DFT results

At the r2SCANh level, H-lanthanum orthoborate [P2$_1$/m] shows a unit-cell volume of 128.0 Å³, a number of atoms in the cell of 10 and a volume per atom of 12.80 Å³. At the HSE06 level, tetragonal Ga$_4$GeHg$_2$P$_8$Si [P$\bar{4}$2m] shows a unit-cell volume of 336.5 Å³ and a number of formula units Z of 1. At the r2SCAN level, tetragonal GaPt$_8$ [I4/mmm] shows a cell volume (18 atoms) of 272.1 Å³ and a volume per atom of 15.12 Å³. At the PBEsol level, Mo3Mn [Cmmm] shows a unit cell volume of 114.4 Å³ and a number of atoms in the cell of 8.